Simulation summary

K2BeGeS4 (I-42m)
functional: r²SCAN+rVV10
unit cell volume: 342.7 Å³
number of atoms in the cell: 16
volume per atom: 21.42 Å³

β-HgS (F-43m)
functional: Stillinger-Weber (force field)
cell volume: 201.0 Å³
number of atoms in the cell: 8
volume per atom: 25.13 Å³

CaTi2Ir2 (I4/mmm)
functional: DFT (r2SCAN)
unit-cell volume (10 atoms): 193.8 Å³
volume per atom: 19.38 Å³

cubic perovskite CsCdCl3
functional: DFT (PBEsol)
unit cell volume (Z = 1): 141.3 Å³
volume per atom: 28.26 Å³